At the GGA-PBEsol level, three-coordinate F in the HfO2 layer of a HfO2 (2 nm)/SiO2 (1.6 nm) gate stack with an interface dipole of −0.2 V shows a SiO2-equivalent thickness of 2.05 nm.